Sb4Te3Se3 (No. 8), free carriers (electrons) / HSE06 with spin–orbit coupling / Seebeck coefficient at 600 K (doping 1e+18 per cm³): -39 μV/K / Seebeck coefficient at 600 K (doping 1e+19 per cm³): -150 μV/K / Seebeck coefficient at 600 K (doping 1e+20 per cm³): -93 μV/K
Ga(IO3)3 (No. 173), free holes / HSE06 with spin–orbit coupling (remark: The holes are so heavy that they may hop rather than move in bands, which the calculation assumes) / Seebeck coefficient at 600 K (doping 1e+18 per cm³): 821 μV/K / Seebeck coefficient at 600 K (doping 1e+19 per cm³): 622 μV/K / Seebeck coefficient at 600 K (doping 1e+20 per cm³): 424 μV/K / Seebeck coefficient at 600 K (doping 1e+21 per cm³): 226 μV/K